Calculated properties

Mg30SnSe32 (space group Amm2, no. 38) by r²SCAN+rVV10 => total spin moment 0.00 μB/formula unit
Ta5Fe (space group P4/mmm, no. 123) by MS2 (remark: other calculations of this phase find no net moment) => total spin moment 0.55 μB/formula unit
Y2Co2Te (space group P-6m2, no. 187) by r²SCAN+SOC (remark: another spin order may be lower) => total spin moment 2.33 μB/formula unit
KTiF2Br2 (space group P4/mmm, no. 123) by MS-PBEl (remark: another spin order may be lower) => total spin moment 1.00 μB/formula unit
CaBe2As2 (space group P-3m1, no. 164) by HSE06+D3 => total spin moment 0.00 μB/formula unit
Na2LiAlF6 (space group R-3, no. 148) by DFT-r2SCAN => total spin moment 0.00 μB/formula unit
Mn2FePt9 (space group P-3m1, no. 164) by r²SCAN+rVV10 (remark: another spin order may be lower) => total spin moment 14.06 μB/formula unit
Ga4AlN5 (space group I-4m2, no. 119) by r²SCAN+rVV10 => total spin moment 0.00 μB/formula unit
Rb2FeTiO4 (space group I-4, no. 82) by r²SCAN+U => total spin moment 0.00 μB/formula unit
FeF4 (iron tetrafluoride) (space group Cmmm, no. 65) by MS0 (remark: not the ground state) => total spin moment 0.00 μB/formula unit
Mn5PdPt6 (space group Immm, no. 71) by DFT-r2SCAN => total spin moment 0.00 μB/formula unit
Zr2Be2Sb (space group R-3m) by DFT-r2SCAN => total spin moment 0.00 μB/formula unit